Simulation summary

formula; symmetry; system; observed; theory; remark; result
monoclinic AgCoTeO₆; Cc, monoclinic; -; -; HSE06; -; "sizes of the largest moments within atomic spheres (Co) 0.89 μB; sizes of the largest moments within atomic spheres (Ag) 0.55 μB; sizes of the largest moments within atomic spheres (O) 0.11 μB"
SrCaPb2Te4; Imma; Imma order with 62% unlike pairs; -; PET-OMat-S (machine-learned potential); -; "shear modulus (Hill average) 20.37 GPa; Young's modulus (Hill average) 51.43 GPa; highest zone-centre vibration of the computed cell 156.0 cm⁻¹; energy relative to the P2/m order -9.100 meV/atom; Poisson's ratio (Hill average) 0.263; longitudinal speed of sound in a polycrystal 3.209 km/s"
TbAg2In; Fm-3m; (111) surface, ending in Ag over In; -; r²SCAN; -; work function 3.89 eV
Mg2CdS3; Fdd2; Mg vacancy, site 8a at 0 0 0, in the growth that favours it most; -; r2SCAN with HSE06 band edges; further charges may be stable; "formation energy with Fermi level at valence band top (charge +4) 0.18 eV; formation energy with Fermi level at valence band top (charge +3) 0.41 eV; formation energy with Fermi level at valence band top (charge +2) 0.59 eV; formation energy with Fermi level at valence band top (charge +1) 2.01 eV; formation energy with Fermi level at valence band top (charge 0) 2.86 eV; formation energy with Fermi level at valence band top (charge -1) 3.98 eV"
triclinic C₆H₁₈Cl₄CoN₂; P-1, triclinic; -; -; r2SCAN+rVV10 shifted to the HSE06 gap; -; "refractive index at long wavelengths 1.57; electronic permittivity 2.45; refractive index at 589 nm 1.58; birefringence at long wavelengths 0.014; birefringence at 589 nm 0.015; Abbe number 64"
monoclinic In₁₃P₁₁S₃; Cc, monoclinic; -; -; r2SCAN+rVV10; -; volume 25.9 Å³/atom
trigonal PtSe₂(0001)/cubic Li₂Te(110) interface, fit 2; -; -; -; r2SCAN+rVV10; this method failed a lab check: work of separation; work of separation 0.284 J/m²
tetragonal RhIr₃Al₄; I4/mmm, tetragonal; -; -; r²SCAN; -; "field gradient Vzz (Rh) 0.61 ×10²¹ V/m²; field gradient's asymmetry (Rh) 0.00; field gradient Vzz (Al) 0.23 ×10²¹ V/m²; field gradient's asymmetry (Al) 0.94; quadrupole coupling size (Al) 0.825 MHz; highest NQR line (Al) 0.220 MHz"
Cr3Si-type Mo₃Os; -; -; superconducting temperature 12.7 K (A15, highest reported, composition may deviate from 3:1); r²SCAN; -; "electron phonon coupling lambda 1.49; three lowest branches share of lambda 35 %; superconducting temperature 17 K; superconducting temperature anisotropic 17 K; superconducting temperature by McMillan's formula 16 K; superconducting temperature by Allen and Dynes formula 18 K"
maricite-type AgMgVO₄(101) surface; -; O (out of Ag₂VO) termination above 2 O, Ag₂V (out of Ag₂VO) and V, from the bulk band edges; -; HSE06; -; surface ionization energy 8.07 eV
Nb4Ge3; I-43d; -; -; PBEsol; -; bulk modulus 179 GPa
Zr3Mn3Co3Si2Ge; Imm2; -; -; r²SCAN; doubtful; mean electron mass 1.37 m_e
monoclinic PbTi₂O₆; C2/m, monoclinic; Vac_{O}, Wyckoff position 4i (0.35, 0, 0.89), chemical potentials set by the decomposition products; -; r2SCAN with HSE06 band edges; further charges may be stable; "formation energy with Fermi level at valence band top (charge +2) -2.68 eV; formation energy with Fermi level at valence band top (charge +1) -0.49 eV; formation energy with Fermi level at valence band top (charge 0) 1.72 eV"
NiMoO4; Cmcm; at 300 K; -; r2SCAN+U; -; "frequency below which heat is carried (50%) 65 cm-1; frequency below which heat is carried (90%) 185 cm-1"
hexagonal SrHgSn; P6₃mc, hexagonal; +2% [0001] uniaxial strain; -; r²SCAN; -; "density of states within about 0.2 eV of the Fermi level 0.152 states/eV per atom; energy relative to the unstrained cell 0.459 meV/atom; uniaxial stress, positive in tension 0.244 GPa"
trigonal AgAuPdSn(11-20) surface; P3m1, trigonal; 9.2 Å thick; -; PBEsol; -; work function 4.51 eV
K3AgS2; R-3c; -; -; r2SCAN+rVV10; -; "bulk over shear modulus 2.47; longitudinal sound speed 3.71 km/s; transverse sound speed 1.90 km/s; mean sound speed 2.13 km/s; Debye temperature 202 K; minimum lattice thermal conductivity 0.42 W/(m K)"
orthorhombic La₅Ni₆Al₁₁; Cmmm, orthorhombic; -; -; r²SCAN; -; states at the Fermi level 0.37 per eV per atom
tetragonal Ca₂NiPt₃Ga₄; P-4m2, tetragonal; -; -; r²SCAN; -; "plasma frequency 4.23 eV; rms Fermi velocity 5.27 ×10⁵ m/s; resistivity times mean free path 15.5 ×10⁻¹⁶ Ω m²; lowest plasma frequency 3.47 eV; highest plasma frequency 4.56 eV; resistivity times mean free path along best axis 12.7 ×10⁻¹⁶ Ω m²"
tetragonal MoNi₂Cu; P4/mmm, tetragonal; -; -; PBEsol; without LO-TO splitting; top optical phonon 281 cm-1
P-3m1 Ni2In3(01-11) on F-43m BeSe(110); -; -; -; r2SCAN+rVV10 with HSE06 band edges; this method failed a lab check: a barrier's change between two metals on one substrate; "electron barrier 1.44 eV; hole barrier 1.90 eV"
TiC(100)/1L-GaS contact; -; -; -; r2SCAN+rVV10; -; "unrelaxed work of separation 0.461 J/m²; spacing 2.954 Å; work function of the contact 4.636 eV; change of vacuum level on adding the sheet -0.389 eV"
orthorhombic MnPd₂; Pnma, orthorhombic; -; -; r2SCAN+SOC; -; "magnetic anisotropy constant 0.37 MJ/m³; magnetic anisotropy energy 0.10 meV per magnetic atom"
tetragonal YBi(PO₄)₂; I-4m2, tetragonal; at 600 kelvin; -; r²SCAN; -; "lattice thermal conductivity 3.7 W/(m K); isotopically pure lattice thermal conductivity 3.7 W/(m K); lattice thermal conductivity in 100 nm grains 3.0 W/(m K); lattice thermal diffusivity 1.3 mm²/s; isochoric heat capacity 2.89 MJ/(m³ K); heat capacity weighted anharmonic linewidth percent of frequency 3.0"